First-principles data

| Compound | Symmetry | Case | Functional | Remark | Result | expt. |
|---|---|---|---|---|---|---|
| AgScP2O7 | C2 | - | r²SCAN | - | electronic permittivity 3.24; ionic permittivity 7.03; refractive index 1.80; birefringence 0.027; reflectance below the gap 0.082; electronic polarisability 13.6 Å³ per formula unit | - |
| La2Al2SeS3 | Pm | - | HSE06 | doubtful: the cell and its end members may not have kept one structure | energy of mixing from LaAlSe2 and LaAlS2 in the Pmn21 structure 8.881 meV/atom | - |
| Li2PtAl | F-43m | - | r²SCAN | - | density of states within about 0.2 eV of the Fermi level 0.324 states/eV per atom; mean Fermi velocity 9.026 10⁵ m/s; Drude plasma energy (mean over directions) 7.552 eV; resistivity times mean free path, ρλ (mean over directions) 8.627 10⁻¹⁶ Ω m² | - |
| SnGeIn4Se8 | R3m | - | LDA | - | density of states within about 0.4 eV of the Fermi level 0.271 states/eV per atom | - |
| W2NCl8 | P-1 | Br-for-Cl substitution (site 4 of 4), 1 in every 24 substituted | rVV10 | - | density of states within about 0.4 eV of the Fermi level 0.629 states/eV per atom | - |
| Ca2CuO3 | Immm | Li substituting for Cu, 1 in 5 | vdW-DF3-opt1 | - | density of states within about 0.4 eV of the Fermi level 0.117 states/eV per atom | - |
| La3YSb4 | Cmmm | neutral La vacancy (site 1 of 2), 32-atom cell, from the pure elements | MACE-MPA-0 (machine-learned potential) | - | formation energy 4.86 eV | - |
| CaGa4 | I4/mmm | - | r²SCAN | - | mean Bader basin volume (Ca) 14.9 Å³; mean Bader basin volume (Ga) 21.1 Å³ | - |
| Sm2Mn3Sb4S12 | C2/m | - | r2SCAN+D3 | D3 may have made this false; 4f levels left out | theoretical band gap 1.09 eV | optical gap 1.5 eV |
| zinc-blende SnGe | - | face: (1 1 0) | RPBE | on (110) | potential of zero charge in RPBE -0.56 V; double layer's capacitance in RPBE 15.2 μF/cm² | - |
| CdBeSe2 | I-42d | temp. 300 K | r²SCAN | - | lattice thermal conductivity within one 100 nm grain (a) 3.4 W/(m K); lattice thermal conductivity within one 100 nm grain (b) 3.4 W/(m K); lattice thermal conductivity within one 100 nm grain (c) 2.5 W/(m K) | - |
| BeCuAlSe3 | Cm | - | HSE06 | - | theoretical band gap 2.44 eV | - |
| LaMnSbO6 | P312 | pressure: 3 GPa | PBEsol+U | - | mean electron effective mass 1.61 m_e | - |
| magnesium tetraboride | Pnma | - | r²SCAN | - | Frohlich mass (hole) 0.33 m_e; Frohlich mass (electron) 0.69 m_e | - |
| LiLa2FeO6 | R-3 | - | r2SCANh | not the ground state | volume 11.1 Å³/atom | - |
| tin(IV) sulfite | P2_1/c | n-type carriers | r2SCAN with spin–orbit coupling | - | highest power factor over relaxation time (600 K) 25 ×10¹⁰ W/(m K² s); highest power factor over relaxation time (900 K) 41 ×10¹⁰ W/(m K² s) | - |